Calculated properties

Ni₃Pd₂Pt₂Fe₃ (P4mm), Co(Ni) (next to 4 Fe, 4 Ni and 4 Pt), Co doping level: 16.7% / PBEsol / DOS within ~0.4 eV of E_F 1.063 states/eV per atom / spin polarization near E_F -46.75 % / largest local spin magnetic moment μ_spin 2.987 μB
Y₁₁Gd₅O₂₄ (P1) / r²SCAN / width of the fully spin-polarized energy window below the VBM 0.08 eV / width of the fully spin-polarized energy window above the CBM 0.02 eV
SrMgAgGe2 (I-4m2) / r²SCAN / ε_2 at 3 eV excluding the intraband (Drude) term 10 / ε_2 at 5 eV excluding the intraband (Drude) term 8.5
InMgLiO₃ (Imm2) / r2SCAN shifted to the HSE06 gap / refractive index in the long-wavelength limit 1.85 / ion-clamped dielectric constant 3.41 / real refractive index (589 nm) 1.88 / static electronic birefringence 0.002 / birefringence value (Δn) at λ = 589 nm 0.004 / Abbe number (ν_d) 38
ordered Hg₀.₂₅Cd₀.₇₅Se (Pmn2₁), Se(Cd), site at 0 0.83 0.5, multiplicity 2, Wyckoff letter a / r2SCAN+rVV10 with HSE06 band edges / (+2/+1) charge transition level above the VBM 0.20 eV / (+2/+1) charge transition level below the CBM 0.93 eV / (+1/0) charge transition level above the VBM 0.40 eV / (+1/0) charge transition level below the CBM 0.73 eV
IrCo₂Mn (Pmmm) / r²SCAN / highest magnetic moment on any atom 3.53 μB / saturation magnetization 0.95 T / spin polarization ratio at the Fermi energy (absolute value) 47 % / energy advantage of parallel spin alignment over the best alternative arrangement -128 meV per magnetic atom
Fe₂CaF₁₀ (Pc) / r2SCAN+U / elastic constant C44 20.9 GPa / elastic constant C55 13.5 GPa / elastic constant C66 21.3 GPa / elastic constant C15 -0.6 GPa / elastic constant C25 2.2 GPa / elastic constant C35 -14.1 GPa
Y4Ti3SnO14 (R-3m) / GW (G0W0@r2SCAN) / calculated VBM–CBM gap 5.11 eV
Au₂Mo₃V (P1), at the lattice parameters of Nb₃VAu₂ / r²SCAN / calculated VBM–CBM gap 0.00 eV
quasi-skutterudite Sn₁₃Rh₄Ca₃(211) surface / r²SCAN / electron work function 4.16 eV
HfAu4 (Pnma) / r²SCAN / average partial charge on hafnium by Bader partitioning 1.95 e / average partial charge on gold by Bader partitioning -0.49 e
Rb₅Se₃ (I4/m) / r2SCAN+rVV10 shifted to the HSE06 gap / calculated absorption onset relative to the band gap 1.71 eV / optical absorption edge at 10 μm⁻¹ (direct transitions only) 4.43 eV / direct optical absorption coefficient α at λ = 589 nm 0.64 per μm / ideal solar cell efficiency for a 0.5 μm thick absorber with direct absorption only 10.7 %
MoZrGe (Cmce) / phonons alone in r2SCAN, at 300 K / electron mean free path λ at room temperature (r2SCAN) 3.7 nm
C₁₁H₁₄BrNO₃ (P2₁) / r2SCAN+rVV10 / energy offset between the first and second valence bands 0.00 eV
orthorhombic Zn₂BaAs₂, K(Ba) / r2SCAN with HSE06 band edges / (0/-1) charge transition level above the VBM 0.01 eV / (0/-1) charge transition level below the CBM 0.77 eV
ordered BaMg₀.₅Cd₀.₅ZnAu₂ (C222) / PBEsol / calculated VBM–CBM gap 0.00 eV
PtRh₄Sc₅ (P4/mmm) / r²SCAN / bulk modulus K 151 GPa
Ga₄CdSrO₈ (Imm2) / r²SCAN / formation energy relative to the convex hull 36 meV atom⁻¹ / atomisation energy per atom 4.76 eV per atom / ρ_calc 5.43 g/cm3
zinc-blende AlP (F-43m) / PBE+D3 (remark: without LO-TO splitting) / top zone-centre optical mode 442 cm-1; vs measured: zone-centre TO phonon 54.5 meV, or 440 cm⁻¹ (zincblende)
Pb₂BaTe₃ (P3̄m1) / HSE06 / volume per atom 37.5 A^3/atom
Ga3AlP4 (I-42m), at 300 K / r²SCAN / third-order force as a percentage of the second-order force for classical thermal displacements 15 / percentage share of four-phonon interactions in the scattering of heat-conducting phonons 7 / coherence contribution to lattice thermal conductivity in percent 0.00
CdCu₂SiS₃Se(010) surface (Cm), 11.6 Å thick film / r²SCAN / surface electron affinity 4.14 eV
CuBaSi₂P₃ (P2₁/m), Se(P), 4f position, fractional coordinates 0.38, 0.55, 0.25, optimal growth conditions for forming this defect / r2SCAN with HSE06 band edges (remark: further charges may be stable) / E_form (E_F at midgap) 1.66 eV
MnAg₂GeS₄(110) surface (I4̄), outermost layer half a layer of AgMn, subsurface S, from the bulk band edges / HSE06 / surface electron affinity 4.56 eV
Sc₆C₂AsSe₃ (C2/m) / r²SCAN / elastic constant C44 89.9 GPa / elastic constant C55 74.3 GPa / elastic constant C66 70.7 GPa / elastic constant C15 2.7 GPa / elastic constant C25 -1.8 GPa / elastic constant C35 1.2 GPa
PbTi₂C MAX phase(101̄0) surface, outermost layer Pb (out of Ti₂Pb), subsurface 2 Ti (out of Ti₂Pb) and 2 C / r²SCAN / electron work function 3.72 eV
Ni4Pd (Immm) / r²SCAN / elastic constant C11 342 GPa / elastic constant C12 168 GPa / elastic constant C13 119 GPa / elastic constant C22 267 GPa / elastic constant C23 180 GPa / elastic constant C33 314 GPa
antiperovskite Mn3CuN (Pm-3m) / AM05 (remark: not the ground state) / DOS within ~0.2 eV of E_F 0.853 states/eV per atom / spin polarization near E_F 6.54 % / largest local spin magnetic moment μ_spin 3.004 μB; vs measured: Mn3CuN (tetragonal, P4/mmm): ordered moment 2.85 μB (for Mn, Mn I and II sites, approximate)
Tb₂O₂Te (I4/mmm), electrons / r2SCAN + spin-orbit coupling / Seebeck coefficient (1e+18 cm⁻³ doping, 900 K) -724 uV/K / Seebeck coefficient (1e+19 cm⁻³ doping, 900 K) -534 uV/K / Seebeck coefficient (1e+20 cm⁻³ doping, 900 K) -336 uV/K / Seebeck coefficient (1e+21 cm⁻³ doping, 900 K) -135 uV/K
AgIn5S8 (F-43m), interstitial Ag, in the growth that favours it most / r2SCAN with HSE06 band edges / E_form (E_F at midgap) 0.29 eV
ordered Sn₀.₅Ge₀.₅Se₂ (P222₁), 2/2 superlattice / HSE06 / absorption edge at α = 10 μm⁻¹ 2.889 eV / reflectivity at 589 nm 22.90 % / real refractive index (589 nm) 2.835 / absorption index k at 589 nm 0.000 / real refractive index (193 nm) 1.866 / absorption index k at 193 nm 1.782
RaLaBr5 (C2/c) / r2SCAN+rVV10 / nearest-neighbour La–Br distance 3.00 Å / nearest-neighbour Ra–Br distance 3.41 Å